Calculated properties

Compound  Symmetry  Method  Formation energy from the elements [eV atom⁻¹]
ScHfN2  P4/mmm  r2SCAN  -2.12
CaAu₂Sb₂  P2₁/m  r²SCAN+rVV10  -0.50
La2Rh2Zn  Immm  r2SCAN  -0.72
BaSrCu₄V₄O₁₆  I4̄2d  r2SCAN  -2.20